DFT results

| Formula | Space group | Case | Method | Remark | Result |
|---|---|---|---|---|---|
| Cu₂HgPbTe₄ | I-42m | - | PET-OMAD-S (machine-learned potential) | - | frequency of the lowest Γ-point optical mode (negative values denote imaginary frequencies) 34.22 1/cm |
| ZrHf2CuN | P4/mmm | - | HSE06 | - | frequency of the lowest Γ-point optical mode (negative values denote imaginary frequencies) 93.93 1/cm |
| CaBi2O4 | C2/m | - | r²SCAN | - | frequency of the lowest Γ-point optical mode (negative values denote imaginary frequencies) 62.40 1/cm; average high-frequency dielectric constant 4.580; n_avg (long-wavelength limit, mean over directions) 2.140 |
| Co₂NiSi₃P₆ | C2 | (010)-plane biaxial strain: +2.4%, cell clamped out of plane | PBEsol | - | frequency of the lowest Γ-point optical mode (negative values denote imaginary frequencies) 70.87 1/cm |
| BaAgGa | P4/nmm | - | PBEsol | - | frequency of the lowest Γ-point optical mode (negative values denote imaginary frequencies) 52.12 1/cm; basal-plane resistivity due to electron-phonon scattering at 300 K 45.77 μΩ cm; phonon resistivity ρph parallel to c at T = 300 K 243.3 μΩ cm; EPC constant λ 0.683; 300 K electron mean free path 2.888 nm |
| cubic spinel Ge₃N₄ | - | uniaxially strained by +1% along [001] | PBEsol | - | frequency of the lowest Γ-point optical mode (negative values denote imaginary frequencies) 145.8 1/cm |
| CSi₃ | P-3m1 | - | HSE06 | - | frequency of the lowest Γ-point optical mode (negative values denote imaginary frequencies) 85.16 1/cm |
| LaW₂Si₂C | P4/mmm | - | HSE06 | - | frequency of the lowest Γ-point optical mode (negative values denote imaginary frequencies) 119.6 1/cm |
| MgSrF₂ | R-3m | - | HSE06 | - | frequency of the lowest Γ-point optical mode (negative values denote imaginary frequencies) -108.7 1/cm |
| InAl2NP2 | Imm2 | - | PBEsol | - | frequency of the lowest Γ-point optical mode (negative values denote imaginary frequencies) 121.8 1/cm |
| Ta₅Co | C2/m | - | EAM (force field) | - | frequency of the lowest Γ-point optical mode (negative values denote imaginary frequencies) 57.30 1/cm |
| CuAg₃ | P-6m2 | - | LDA | - | frequency of the lowest Γ-point optical mode (negative values denote imaginary frequencies) 59.86 1/cm |
| Sr₂FeTaO₆ | Fm-3m | - | r²SCAN | not the ground state | frequency of the lowest Γ-point optical mode (negative values denote imaginary frequencies) -122.9 1/cm |
| Rb₂NaAgTiSe₄ | C222 | at p = 2 GPa | r²SCAN | - | frequency of the lowest Γ-point optical mode (negative values denote imaginary frequencies) 16.42 1/cm; average high-frequency dielectric constant 4.493; n_avg (long-wavelength limit, mean over directions) 2.120 |
| ordered Ba₀.₅Sr₀.₅In₀.₂₅Ga₀.₇₅Al | I4mm | sheared by +4.5% between the [110] and [001] axes | MACE-MPA-0 (machine-learned potential) | - | frequency of the lowest Γ-point optical mode (negative values denote imaginary frequencies) 56.51 1/cm |
| AlPt | P4/mmm | - | r²SCAN | - | frequency of the lowest Γ-point optical mode (negative values denote imaginary frequencies) 221.9 1/cm |
| In₂PdNi | P4/mmm | sheared by +2.25% between the [001] and [100] axes | PET-OMat-S (machine-learned potential) | - | frequency of the lowest Γ-point optical mode (negative values denote imaginary frequencies) 50.54 1/cm |
| Ca₂HgPb | Fm-3m | - | MACE-MPA-0 (machine-learned potential) | - | frequency of the lowest Γ-point optical mode (negative values denote imaginary frequencies) 54.29 1/cm |
| RuNiGaAl | Pmmm | - | HSE06 | - | frequency of the lowest Γ-point optical mode (negative values denote imaginary frequencies) 156.1 1/cm |
| Nb3Zn2 | I4/mmm | - | PBEsol | - | frequency of the lowest Γ-point optical mode (negative values denote imaginary frequencies) 83.43 1/cm |
| CsOsF6 | R-3 | -1.5% uniaxial strain along [1-100] | PBEsol | - | frequency of the lowest Γ-point optical mode (negative values denote imaginary frequencies) 47.41 1/cm |
| Au₂AgGa₂ | P-3m1 | - | PBEsol | - | frequency of the lowest Γ-point optical mode (negative values denote imaginary frequencies) 50.23 1/cm |
| BC8 Si | - | at p = 3 GPa | r²SCAN | - | frequency of the lowest Γ-point optical mode (negative values denote imaginary frequencies) 172.1 1/cm |
| PbGe₂S₂Se | Cmc2₁ | - | PET-MAD-S 1.6 (machine-learned potential) | - | frequency of the lowest Γ-point optical mode (negative values denote imaginary frequencies) 32.89 1/cm |